Simulation summary

Calculations on tetragonal FeMoO4F [P4/nmm, No. 129] with r2SCAN+U yield a bulk elastic modulus of 100 GPa.